HfZrRuZn in I4/mmm was studied in HISS, where its bulk elastic modulus equals 160 GPa.

Within r2SCAN+rVV10, Cu$_{2}$SrGeS$_{4}$ in P3$_{2}$21 is found to have a bulk elastic modulus of 68 GPa.

Within PBEsol, GaPdNb in P$\bar{6}$m2 is found to have a bulk elastic modulus of 184 GPa.

Within r2SCAN+rVV10, HgCd3Te4 in P-43m is found to have a bulk elastic modulus of 43 GPa.

Within r²SCAN, ZnZr$_{4}$O$_{2}$ in Cmcm is found to have a bulk elastic modulus of 162 GPa.

Within r²SCAN, Ca$_{3}$C$_{3}$Se in P$\bar{6}$m2 is found to have a bulk elastic modulus of 63 GPa.

BiPbCsBr$_{6}$ in P312 was studied in PBEsol, where its bulk elastic modulus equals 9 GPa.

Within MACE-MPA-0 (machine-learned potential), PdScMg$_{2}$ in F$\bar{4}$3m is found to have a bulk elastic modulus of 63 GPa.